Computed values

Q: What does r2SCAN+rVV10 give for RbCmS2 (space group P63/mmc)?
A: The field gradient Vzz (Rb) is -6.55 ×10²¹ V/m², the field gradient's asymmetry (Rb) is 0.00, the quadrupole coupling size (Rb) is 21.1 MHz, the highest NQR line (Rb) is 10.6 MHz, the field gradient Vzz (S) is -0.078 ×10²¹ V/m² and the field gradient's asymmetry (S) is 0.35.

Task: estimate the PBEsol result for Ga2In2Cd4SrBa (space group Amm2, #38).
Answer: volume 25.3 Å³/atom

Q: What does LDA give for a (100) slab of CoMn (space group Pmma, #51) (t_film = 7.8 Å)?
A: The work function is 5.56 eV.

Task: estimate the r2SCAN+rVV10 result for 2L-MgPSe3.
Answer: normal stiffness 43.1 GPa/nm, shear stiffness 13.2 GPa/nm and gap between the layers' outermost nuclei 3.34 Å

Q: What does r2SCAN give for AlPtLu (space group Pnma, #62)?
A: The interband ε2 (0.5 eV) is 41, the interband ε2 (0.75 eV) is 44, the interband ε2 (1 eV) is 45, the interband ε2 (1.25 eV) is 33, the interband ε2 (1.5 eV) is 22 and the interband ε2 (2 eV) is 15.

Q: What does r2SCAN give for Sr2Zn4Sn3Ge (space group P-4m2)?
A: The volume is 23.4 Å³/atom.

Task: estimate the evGW0@PBEsol result for Sc2Se3 (space group R-3c, #167).
Answer: calculated band gap 2.60 eV
Experiment gives Sc2Se3 (Fddd) a band gap of 2.13 eV.

Task: estimate the r2SCAN+rVV10 result for PaIn2TlSe4 (space group P2/m, #10).
Answer: electrons per atom (filled shells, Pa 6d) 2.6, electrons per atom (filled shells, Pa 5f) 1.7, band centre from the Fermi level (filled shells, Pa 5f) -1.45 eV, electrons per atom (filled shells, Se 4p) 4.4 and band centre from the Fermi level (filled shells, Se 4p) -3.34 eV

Task: estimate the r2SCAN result for AuAgIrLa2 (space group P4/nmm, #129).
Answer: field gradient Vzz (Ag) 1.21 ×10²¹ V/m² and field gradient's asymmetry (Ag) 0.00

Task: estimate the HSE06 result for MgSr3Sb2O9 (space group P-3m1, #164).
Answer: calculated least direct gap 3.21 eV, calculated band gap with spin-orbit coupling 2.99 eV and calculated least direct gap with spin-orbit coupling 3.21 eV

Task: estimate the r2SCAN result for SrBr2·6H2O (space group P321, #150) (remark: signs depend on the cell's orientation).
Answer: second-harmonic coefficient (d11) 0.35 pm/V

Q: What does MACE-MPA-0 (machine-learned potential) give for Be3HgS2Se2 (space group Pmm2, #25) ((001)-plane biaxial strain: +1.6%)?
A: The volume is 19.0 Å³/atom.